Computed values

When orthorhombic erbium orthophosphate (ErPO4) (Cmcm, No. 63) is calculated with HSE06 (remark: 4f levels left out), the theoretical band gap E_g is 8.05 eV.